First-principles data

Mn5NiS8 in F-43m was studied in DFT-r2SCAN, where its nearest neighbours (Ni–S) equals 2.24 Å and its nearest neighbours (Mn–S) equals 2.32 Å. Au5As3 in Amm2 was studied in DFT-r2SCAN, where its nearest neighbours (As–As) equals 2.44 Å, its nearest neighbours (Au–As) equals 2.56 Å and its nearest neighbours (Au–Au) equals 2.83 Å. Within DFT-r2SCAN, YbTbS3 in Cmcm is found to have a nearest neighbours (Yb–S) of 2.63 Å and a nearest neighbours (Tb–S) of 2.72 Å. Within DFT-r2SCAN, ThCr2Si2-type Ru2BaAs2 is found to have a nearest neighbours (Ru–As) of 2.42 Å and a nearest neighbours (Ba–As) of 3.49 Å. Ni3Mn2As in R-3m was studied in DFT-r2SCAN, where its nearest neighbours (Ni–As) equals 2.32 Å and its nearest neighbours (Mn–Ni) equals 2.71 Å. PuNa3Br7 in Cm was studied in r²SCAN+rVV10, where its nearest neighbours (Pu–Br) equals 2.74 Å and its nearest neighbours (Na–Br) equals 2.78 Å. CrMgAs2O7 in P21/c was studied in r²SCAN+U, where its nearest neighbours (As–O) equals 1.65 Å, its nearest neighbours (Cr–O) equals 2.00 Å and its nearest neighbours (Mg–O) equals 2.04 Å. Within r²SCAN+rVV10, LaLiNa2I6 in R3 is found to have a nearest neighbours (Li–I) of 2.97 Å, a nearest neighbours (Na–I) of 3.11 Å and a nearest neighbours (La–I) of 3.15 Å. Within DFT-r2SCAN, Ga2FeSe4 in I-4 is found to have a nearest neighbours (Ga–Se) of 2.42 Å and a nearest neighbours (Fe–Se) of 2.46 Å. Ti4NiSi in P4/mcc was studied in DFT-r2SCAN, where its nearest neighbours (Ni–Ni) equals 2.46 Å, its nearest neighbours (Si–Si) equals 2.46 Å and its nearest neighbours (Ti–Ni) equals 2.58 Å. Within r²SCAN+rVV10, CsRb2Bi2Br9 in P-3m1 is found to have a nearest neighbours (Bi–Br) of 2.73 Å, a nearest neighbours (Rb–Br) of 3.82 Å and a nearest neighbours (Cs–Br) of 3.93 Å. Within r²SCAN+U, Li2NpO3 in Cmmm is found to have a nearest neighbours (Li–O) of 1.89 Å and a nearest neighbours (Np–O) of 2.23 Å.